Calculated properties

The v_Br defect in monoclinic ordered Cs0.4Rb0.6Br (C2/m, No. 12) (2d site at (0, 0.5, 0.5)) was studied in DD-RSH-CAM, where its (0/+) charge transition level above the VBM equals 6.37 eV, its donor ionization energy (0/+) equals 1.05 eV, its acceptor ionization energy (-/0) equals 6.99 eV and its (-/0) charge transition level below the CBM equals 0.43 eV. Within DFT-r2SCAN, LaMnCuP2 (I-4m2) is found to have a ΔE_f of -0.97 eV atom⁻¹. Within r2SCAN and r2SCAN+rVV10, monoclinic In2SeTe2 (Cc, No. 9) is found to have a highest LO frequency of the IR-active modes of 236 cm⁻¹. Within DFT-r2SCAN, orthorhombic MgO4SnZn (Imma, No. 74) (evaluated at temperature T = 600 K) is found to have a κ_L along a of 8.5 W/(m K), a κ_ph ∥ b of 11 W/(m K) and a lattice thermal conductivity along the c axis of 7.8 W/(m K). Within r2SCAN+U, trigonal FeMnO6Sc2 (P31m, No. 157) is found to have an incompressibility of 189 GPa. monoclinic BaEuS4Si (P2_1/m, No. 11) was studied in r2SCAN+rVV10, where its m_e* along c equals 0.58 m0, its electron effective mass along [010] equals 0.86 m0 and its conduction-band effective mass along the bc-plane normal equals 1.7 m0. tetragonal OPrSbZn (P4/nmm, No. 129) was studied in DFT-r2SCAN, where its energy offset between the first and second valence bands equals 0.00 eV. rhombohedral InNV2 (R-3m, No. 166) was studied in HSE03, where its computed band-gap energy equals 0.00 eV. tetragonal Ba4O6Tc (I4/mmm, No. 139) was studied in DFT-HSE06, where its computed band-gap energy equals 2.73 eV. cubic RuY (Pm-3m, No. 221) (uniaxially strained by -0.75% along [111]) was studied in SevenNet-l3i5 (machine-learned potential), where its strain energy E_s equals 0.159 meV per atom and its uniaxial tensile stress (negative in compression) equals -0.339 GPa. The (11-20) face of hexagonal Na2O4Os (P-62m, No. 189) (terminated by Na3O2 over O, from the bulk band edges) was studied in DFT-r2SCAN, where its E_vac − E_CBM equals 3.40 eV. C14 Laves phase Na2Ba (P63/mmc) was studied in DFT-r2SCAN, where its maximum ρλ over the transport axes equals 60.5 ×10⁻¹⁶ Ω m².